Compound  Space group  Case  Functional  Result
Pd2RhTe4  C2/m, no. 12  -  r2SCAN meta-GGA  density of states at the Fermi level with spin-orbit coupling 0.49 per eV per atom
MgFeScO4  Imma, no. 74  -  r2SCAN+U  atomic volume 11 Å^3/atom
Cs3KNa8(BO3)4  Pmm2, no. 25  start: r²SCAN  GW (G0W0@r2SCAN)  computed E_gap 6.4 eV
Tl2HSBr(100) surface  P21/m, no. 11  12.0 Å thick  HSEsol  surface electron affinity 2.8 eV
NiAl (110) on TiS3 (001)  -  -  r2SCAN+rVV10  d_min (film–substrate) 2.23 angstrom; interfacial dipole energy -0.07 eV
ZrIr6Si4  P-6m2, no. 187  -  r2SCAN meta-GGA  4d-projected electron count per Zr site in the occupied bands 2.9; occupied Zr 4d band center relative to the Fermi level -3.29 eV; 5d-projected electron count per Ir site in the occupied bands 8.1; occupied Ir 5d band center relative to the Fermi level -3.84 eV; 3p-projected electron count per Si site in the occupied bands 2.8; occupied Si 3p band center relative to the Fermi level -5.37 eV
Te (10-10)/AlN (10-10)  -  -  r2SCAN+rVV10 with HSE06 band edges  VBM of Te relative to AlN 2.27 eV; CBM of Te relative to AlN -2.96 eV
VRu2Zn  P4/mmm, no. 123  4 GPa  DFT (PBEsol)  DOS within ~0.2 eV of EF 0.669 states/eV per atom; ⟨vF⟩ 3.557 10⁵ m/s